According to HSE06, N on S's site in RbLiHfS3 (Cmcm) (site 8f at 0 0.38 0.54) has an ε(+1/+2) − E_v of 0.42 eV, an E_c − ε(+1/+2) of 2.09 eV, an ε(−1/+1) − E_v of 0.92 eV and an E_c − ε(−1/+1) of 1.59 eV.
According to HSE06, antisite Sm on the Na sublattice in SmNaSe2 (R-3m, rhombohedral) (remark: further charges may be stable; 4f levels left out) has an ε(+1/+2) − E_v of 2.40 eV, an E_c − ε(+1/+2) of 0.14 eV, an ε(0/+1) − E_v of 2.50 eV and an E_c − ε(0/+1) of 0.04 eV.
According to r2SCAN with HSE06 band edges, the Al vacancy in 2H-copper aluminum oxide (P63/mmc, hexagonal) (remark: further charges may be stable) has an ε(−3/−2) − E_v of 1.32 eV and an E_c − ε(−3/−2) of 2.17 eV.
According to HSE06, C incorporated on the As sublattice in Mg2SrAs2 (P-3m1, trigonal) (remark: further charges may be stable) has an ε(−1/0) − E_v of 0.45 eV and an E_c − ε(−1/0) of 1.50 eV.